{"compound": "C15 CaAl2", "space_group": "Fd-3m", "method": "PET-OMATPES (a learned potential that was trained on r²SCAN), at its own relaxed structure and not DFT's", "cell volume [Å³]": 508.6, "number of atoms in the cell": 24}
{"compound": "trigonal Mn₂SSe", "space_group": "P3m1", "method": "PBEsol", "remark": "not the ground state", "unit cell volume [Å³]": 91.94, "number of formula units Z": 1}
{"compound": "triclinic C₁₅H₁₂N₂OS", "space_group": "P-1", "method": "r²SCAN+rVV10", "volume of the conventional unit cell (62 atoms) [Å³]": 595.2}
{"compound": "tetragonal Ga₂LiSc₄Zn", "space_group": "P4/mmm", "method": "SevenNet-0 (machine-learned potential)", "conventional cell volume [Å³]": 152.7, "number of atoms in the cell": 8, "volume per atom [Å³]": 19.09}
{"compound": "orthorhombic HfSi₂Zn", "space_group": "Pmma", "method": "r2SCAN", "unit-cell volume [Å³]": 1254, "number of formula units Z": 20}
{"compound": "Zn2OS", "space_group": "P21", "method": "r²SCAN+rVV10", "cell volume [Å³]": 1231, "number of formula units Z": 20, "volume per atom [Å³]": 15.39}
{"compound": "beta-cobalt monoaluminide", "method": "PBEsol", "unit cell volume [Å³]": 22.49, "number of atoms in the cell": 2}
{"compound": "rhombohedral Cl₆HgIn₂Np", "space_group": "R3", "method": "r²SCAN+U", "cell volume (hexagonal axes) [Å³]": 1109, "number of atoms in the cell": 30}
{"compound": "monoclinic MgO₄SiZn", "space_group": "Cm", "method": "PBEsol", "volume of the unit cell [Å³]": 313.0, "number of formula units Z": 4, "volume per atom [Å³]": 11.18}
{"compound": "tetragonal CeO₄Th", "space_group": "P4/nmm", "method": "r2SCAN", "volume of the conventional unit cell (12 atoms) [Å³]": 168.5}
{"compound": "orthorhombic AgSSeTl", "space_group": "I2₁2₁2₁", "method": "r2SCAN", "cell volume [Å³]": 437.9, "number of atoms in the cell": 16}
{"compound": "PtP3", "space_group": "Im-3", "method": "r2SCAN", "unit cell volume [Å³]": 540.2, "number of formula units Z": 8}
{"compound": "tetragonal GaN₂Sc", "space_group": "P4/mmm", "method": "PBEsol", "volume of the unit cell [Å³]": 41.73, "number of formula units Z": 1, "volume per atom [Å³]": 10.43}
{"compound": "orthorhombic AsGaInSb", "space_group": "P222₁", "method": "PET-OMat-S (machine-learned potential)", "volume of the conventional unit cell [Å³]": 238.8, "number of formula units Z": 2}
{"compound": "rhombohedral AlAu₄LaMg₂", "space_group": "R-3m", "method": "r2SCAN", "unit cell volume (hexagonal axes) [Å³]": 484.6, "number of atoms in the cell": 24}
{"compound": "tetragonal AgAlCu₂Te₄", "space_group": "I-42m", "method": "LDA", "volume of the unit cell (Z = 2) [Å³]": 427.2, "volume per atom [Å³]": 26.70}